First-principles data

[DFT (r2SCAN)] Ag2BiTeO6 in R-3: plasma frequency = 1.35 eV, rms Fermi velocity = 1.47 ×10⁵ m/s, resistivity times mean free path = 42.5 ×10⁻¹⁶ Ω m², lowest plasma frequency = 1.04 eV, highest plasma frequency = 1.48 eV, resistivity times mean free path along best axis = 36.5 ×10⁻¹⁶ Ω m²
[DFT (r2SCAN)] magnesium platinum rhodium oxide MgPt2RhO6 in Cmmm: bulk modulus = 210 GPa
[hybrid DFT (HSE06)] ZrTiPt intermetallic in I4mm (remark: doubtful: it includes the strain energy of another functional's geometry): formation energy = -0.76 eV per atom
[r²SCAN+D3(BJ)] aluminum chloride AlCl3 in R-3, at p = 1.5 GPa (remark: without LO-TO splitting): highest zone-center phonon frequency = 454 cm⁻¹
[hybrid DFT (HSE06)] titanium palladium arsenide TiPdAs in Pnma: sizes of the largest moments within atomic spheres (Ti) = 0.83 μB
[DFT (r2SCAN)] Hf5Si3N in P63/mcm, (0001)-oriented surface, Hf3Si3 termination above Hf2N and, on the other side, Hf2N termination above Hf3Si3: mean surface energy = 2.23 J/m², mean tensile surface stress averaged over directions = 1.2 N/m
[r²SCAN+U] Hg2Ni2SF6 in Fd-3m: field gradient's asymmetry (F) = 0.29
[DFT (r2SCAN)] sodium manganese selenide Na2Mn2Se3 in C2/c: energy above hull = 0.0 meV/atom, cohesive energy = 3.45 eV/atom, density = 3.85 g/cm³
[G0W0 with spin-orbit coupling] cadmium zinc sulfide CdZnS2 in P-4m2: calculated band gap = 2.88 eV
[r²SCAN+SOC] CoSc7Cl12 in R-3 (remark: The undoped crystal's own electrons and holes change the coefficient by 10 μV/K or more up to 10¹⁹ per cm³ at 300 K, up to 10²¹ at 600 K and up to 10²¹ at 900 K, and the second set's often at heavier doping and lower temperature too. Those values hang on the gap, and on giving electrons and holes the same relaxation time. r2SCAN usually makes a gap too narrow. HSE06 gives these bands a gap of 0.65 eV): undoped Seebeck coefficient (a, 300 K) = 412 μV/K, undoped Seebeck coefficient (a, 600 K) = 266 μV/K, undoped Seebeck coefficient (a, 900 K) = 210 μV/K, undoped Seebeck coefficient (c, 300 K) = 214 μV/K, undoped Seebeck coefficient (c, 600 K) = 102 μV/K, undoped Seebeck coefficient (c, 900 K) = 65 μV/K
[DFT (r2SCAN)] Hf4ZnC2S in P-6m2: states at Fermi level with spin-orbit coupling = 0.38 per eV per atom, cohesive energy with spin-orbit coupling = 6.51 eV/atom
[r²SCAN+SOC] WMo3Te6Se2 in P-6m2, electrons as charge carriers (remark: The undoped crystal's own electrons and holes change the coefficient by 10 μV/K or more up to 10¹⁸ per cm³ at 600 K and up to 10¹⁹ at 900 K, and the second set's often at heavier doping and lower temperature too. Those values hang on the gap, and on giving electrons and holes the same relaxation time. r2SCAN usually makes a gap too narrow): Seebeck coefficient at 900 K (doping 1e+18 per cm³) = -151 μV/K, Seebeck coefficient at 900 K (doping 1e+19 per cm³) = -209 μV/K, Seebeck coefficient at 900 K (doping 1e+20 per cm³) = -153 μV/K
[BEEF-vdW] AlNb2Ru3 intermetallic in P4/mmm: volume = 15.3 Å³ per atom
[DFT (LDA)] tantalum molybdenum boride TaMo2B2 in P4/mbm, (100)-oriented surface, film thickness 12.1 Å: work function = 4.71 eV
[hybrid DFT (HSE06)] Zn0.375Mg0.625Al2O4 in Fd-3m, substitutionally disordered alloy: calculated band gap with spin-orbit coupling = 6.59 eV, calculated gap bowing = 0.59 eV
[hybrid DFT (HSE06)] 2H-MoS2, Au-for-Mo substitution (Au_{Mo}): transition level above valence band (+1/0) = 0.00 eV, transition level below conduction band (+1/0) = 1.45 eV, transition level above valence band (0/-1) = 0.71 eV, transition level below conduction band (0/-1) = 0.74 eV, transition level above valence band (-1/-2) = 1.35 eV, transition level below conduction band (-1/-2) = 0.10 eV